We ran PBEsol+DMFT at 600 K with a fixed double counting on Nb2FeB2 [P4/mbm] (double counting: fixed, bands: pbesol, kelvin: 600) and found that its minimum of the magnetic-ion character at the VBM and at the CBM (DMFT, 0 if gapless or if the gap is set by a wide band) is 0.00 %.
When spinel Rh₂CuS₄ [Fd3̄m, #227] is calculated with rev-vdW-DF2, the ΔH_f is -0.51 eV/atom.
When Rh₃Ti₂Zr [P4/mmm, #123] is calculated with r²SCAN, the magnetic moment is 0.03 Bohr magnetons per atom.
When ordered Na₀.₃₇₅Li₀.₆₂₅Br [R3̄m, #166] is calculated with r²SCAN shifted to the HSE06 gap, the long-wavelength refractive index is 1.76, the electronic part of the relative permittivity (ε_el) is 3.10, the optical constant n at 589 nm is 1.79, the birefringence in the long-wavelength limit is 0.001, the Δn(589 nm) is 0.001 and the constringence is 37.